Computed values

At the r2SCAN with the gap of HSE06, with independent particles level, Y4Sr3O9 [R32] shows a highest principal refractive index n_max (λ → ∞) of 1.87 and an oscillator energy in the single-oscillator model of refractive index dispersion of 9.7 eV.